Calculated properties

Crystal  Symmetry  Functional  Sizes of spin moments (with spin-orbit coupling, Cr) [μB]  Net spin moment (with spin-orbit coupling) [μB per formula unit]
BiZnCrO5  P21/c  r2SCAN+U  0.79  0.99